Calculated properties

Compound	Symmetry	Theory	Unit-cell volume (Z = 2) [Å³]	Volume per atom [Å³]
PdRh₂Te₆	C2/m	r2SCAN+rVV10	435.6	24.20